{"compound": "SrF2(110)/GaAs(110)", "method": "r²SCAN+rVV10 with HSE06 band edges", "remark": "this method missed its lab check", "conduction offset (film less substrate) [eV]": 1.53}
{"compound": "F-43m InSb(100) on F-43m CdTe(100), fit 2", "method": "r²SCAN+rVV10 with HSE06 band edges", "remark": "this method missed its lab check", "conduction offset (film less substrate) [eV]": -0.75}
{"compound": "Fd-3m Si(110) on I-42d CuGaSe2(110)", "method": "r²SCAN+rVV10 with HSE06 band edges", "remark": "this method missed its lab check", "conduction offset (film less substrate) [eV]": -0.06}